With r2SCAN+U, we obtain for LaMn$_3$Ga$_4$O$_{12}$ (space group Im$\bar{3}$) an isochoric molar heat capacity at 50 K of 42 J/(mol K), an isochoric molar heat capacity at 100 K of 138 J/(mol K), an isochoric molar heat capacity at 200 K of 292 J/(mol K), an isochoric molar heat capacity at 298 K of 378 J/(mol K), an isochoric molar heat capacity at 600 K of 462 J/(mol K) and an isochoric molar heat capacity at 1000 K of 484 J/(mol K).

Calculations on SrPdAs (space group P6$_3$/mmc) with r2SCAN yield an isochoric molar heat capacity at 50 K of 34.8 J/(mol K), an isochoric molar heat capacity at 100 K of 57.9 J/(mol K), an isochoric molar heat capacity at 200 K of 69.6 J/(mol K), an isochoric molar heat capacity at 298 K of 72.3 J/(mol K), an isochoric molar heat capacity at 600 K of 74.1 J/(mol K) and an isochoric molar heat capacity at 1000 K of 74.7 J/(mol K).

Calculations on K$_2$MgH$_4$ (space group I4/mmm) with r2SCAN yield an isochoric molar heat capacity at 50 K of 23.8 J/(mol K), an isochoric molar heat capacity at 100 K of 51.1 J/(mol K), an isochoric molar heat capacity at 200 K of 81.2 J/(mol K), an isochoric molar heat capacity at 298 K of 105.7 J/(mol K), an isochoric molar heat capacity at 600 K of 146.3 J/(mol K) and an isochoric molar heat capacity at 1000 K of 163.1 J/(mol K).

Calculations on Rb$_2$Li$_{14}$Pb$_3$O$_{14}$ (space group Immm) with r2SCAN yield an isochoric molar heat capacity at 50 K of 89 J/(mol K), an isochoric molar heat capacity at 100 K of 228 J/(mol K), an isochoric molar heat capacity at 200 K of 485 J/(mol K), an isochoric molar heat capacity at 298 K of 627 J/(mol K), an isochoric molar heat capacity at 600 K of 766 J/(mol K) and an isochoric molar heat capacity at 1000 K of 802 J/(mol K).

Calculations on Cu$_2$CoF$_6$ (space group Cc) with r2SCAN+U yield an isochoric molar heat capacity at 50 K of 41.4 J/(mol K), an isochoric molar heat capacity at 100 K of 97.2 J/(mol K), an isochoric molar heat capacity at 200 K of 162.9 J/(mol K), an isochoric molar heat capacity at 298 K of 190.8 J/(mol K), an isochoric molar heat capacity at 600 K of 215.1 J/(mol K) and an isochoric molar heat capacity at 1000 K of 220.5 J/(mol K).

With r2SCAN+rVV10, we obtain for Cs$_2$NaYCl$_6$ (space group Fm$\bar{3}$m) an isochoric molar heat capacity at 50 K of 123 J/(mol K), an isochoric molar heat capacity at 100 K of 186 J/(mol K), an isochoric molar heat capacity at 200 K of 228 J/(mol K), an isochoric molar heat capacity at 298 K of 239 J/(mol K), an isochoric molar heat capacity at 600 K of 247 J/(mol K) and an isochoric molar heat capacity at 1000 K of 248 J/(mol K).

With r2SCAN+U, we obtain for AgNiGaF$_6$ (space group P$\bar{3}$1c) an isochoric molar heat capacity at 50 K of 45.0 J/(mol K), an isochoric molar heat capacity at 100 K of 95.4 J/(mol K), an isochoric molar heat capacity at 200 K of 161.1 J/(mol K), an isochoric molar heat capacity at 298 K of 189.9 J/(mol K), an isochoric molar heat capacity at 600 K of 215.1 J/(mol K) and an isochoric molar heat capacity at 1000 K of 220.5 J/(mol K).

Calculations on ZrCuGeAs (space group P4/nmm) with r2SCAN yield an isochoric molar heat capacity at 50 K of 24.8 J/(mol K), an isochoric molar heat capacity at 100 K of 63.6 J/(mol K), an isochoric molar heat capacity at 200 K of 88.0 J/(mol K), an isochoric molar heat capacity at 298 K of 94.4 J/(mol K), an isochoric molar heat capacity at 600 K of 98.4 J/(mol K) and an isochoric molar heat capacity at 1000 K of 99.2 J/(mol K).